First-principles data

Q: What does PET-OMat-S (machine-learned potential) give for TiMoVC2 (R3m)?
A: The lowest ω_opt(Γ) (< 0 if imaginary) is 143.6 cm^-1.

Q: What does PBE+D3 give for ordered Ga0.5Al0.5P (P-4m2)?
A: The lowest ω_opt(Γ) (< 0 if imaginary) is 118.7 cm^-1, the orientationally averaged electronic relative permittivity ε_r,∞ is 9.257 and the static refractive index n(0) averaged over directions is 3.043.

Q: What does PBEsol give for CdS (P63/mmc)?
A: The lowest ω_opt(Γ) (< 0 if imaginary) is 58.94 cm^-1.

Task: estimate the PET-MAD-S 1.6 (machine-learned potential) result for rhombohedral NaN3.
Answer: lowest ω_opt(Γ) (< 0 if imaginary) 134.5 cm^-1